Calculated properties

| compound | symmetry | case | method | remark | result | observed |
|---|---|---|---|---|---|---|
| AgZn₂AlSe₄ | I-42m | - | r²SCAN+D3(BJ) | - | mean electronic dielectric constant ε∞ 6.338; mean long-wavelength refractive index 2.518 | - |
| Sr₂Rh₄CuSb₃ | P-4m2 | neutral point defect Hᵢ, 30-atom cell, μi = μi(pure element) | HSE | doubtful: it includes the strain energy of another functional's geometry | defect formation enthalpy ΔHf -0.2 eV | - |
| C15 TaCr₂ | - | T = 600 K | r²SCAN | metallic, and in good metals electrons carry most of the heat; by r2SCAN, their part is 19 W/(m K) at 300 K; the lattice part leaves out scattering by electrons, so may be too high | phonon thermal conductivity 18 W/(m·K); isotopically pure κph 18 W/(m·K); lattice thermal conductivity at a grain size of 100 nm 9.9 W/(m·K); lattice heat diffusivity 5.9 mm²/s; volumetric heat capacity at constant volume 2.96 MJ/(m³ K); heat-capacity-weighted anharmonic phonon linewidth as a percentage of frequency 0.54 | - |
| CaH₂O₂ | P-3m1 | - | HSE06+BSE | - | electron–hole binding energy of the lowest direct excitonic state 0.969 eV; excitation energy of the lowest-lying bright excitonic state 5.164 eV; index of refraction n at a wavelength of 589 nm accounting for electron-hole attraction 1.675 | refractive index 1.574 (at 589 nm) |
| Rh2TaSi | Cmcm | - | r²SCAN | - | electronic DOS at the Fermi energy 0.35 per eV per atom | - |
| platinum(111) coating on Sn-terminated calcium stannate (010) | - | - | r²SCAN+rVV10 | this method failed a lab check: a work of adhesion's change between two substrates | interfacial work of separation 1.93 J m⁻²; metal–substrate work of adhesion Wa (not exceeding 2σ_metal) 1.93 J m⁻²; wetting angle 95 ° | - |
| Au₃Ni₄ | C2/m | spin-polarized, FM | AM05 | - | theoretical band gap Eg 0.0 eV | - |
| aluminium monoxycarbide (Al₂CO) | Pna2₁ | T = 300 K | r²SCAN | - | phonon frequency below which 50% of the heat is carried for a grain size of 100 nm 193 cm-1; phonon frequency below which 90% of the heat is carried for a grain size of 100 nm 352 cm-1 | - |